Simulation summary

SrAcGa3 (Cmcm, orthorhombic) by r2SCAN meta-GGA → colour parameter L* 74, redness (a*) 2, CIE b* 1, chroma (C*ab) 2
SrRh2SiP (I4mm, tetragonal) by r2SCAN meta-GGA → colour parameter L* 74, redness (a*) 0.00, CIE b* 3, chroma (C*ab) 3
Cu5Zn2 (C2/c, monoclinic) by r2SCAN meta-GGA → colour parameter L* 92, redness (a*) 1, CIE b* 15, chroma (C*ab) 15
MgIr2In4 (R-3m, rhombohedral) by r2SCAN meta-GGA → colour parameter L* 81, redness (a*) 2, CIE b* 2, chroma (C*ab) 3
Ca8Pd2Sb (C2/m, monoclinic) by r2SCAN meta-GGA → colour parameter L* 74, redness (a*) 7, CIE b* 10, chroma (C*ab) 12
SnP4 (P21/c, monoclinic) by r2SCAN meta-GGA → colour parameter L* 73, redness (a*) 0.00, CIE b* 2, chroma (C*ab) 2
IrPtZn6 (Fmmm, orthorhombic) by r2SCAN meta-GGA → colour parameter L* 83, redness (a*) 3, CIE b* 4, chroma (C*ab) 5
Sc4NiSi8 (Pmm2) by r2SCAN meta-GGA → colour parameter L* 77, redness (a*) 1, CIE b* 1, chroma (C*ab) 1
Pt2ZnIn (I4/mmm, tetragonal) by r2SCAN meta-GGA → colour parameter L* 74, redness (a*) 10, CIE b* -1, chroma (C*ab) 10
MnPd7P2 (I4/mmm) by r2SCAN meta-GGA → colour parameter L* 79, redness (a*) 1, CIE b* 3, chroma (C*ab) 4
La2GeS (R-3m) by r²SCAN+rVV10 → colour parameter L* 62, redness (a*) 5, CIE b* -3, chroma (C*ab) 5
YSc2Ag2 (Cmcm) by r2SCAN meta-GGA → colour parameter L* 74, redness (a*) 2, CIE b* 3, chroma (C*ab) 3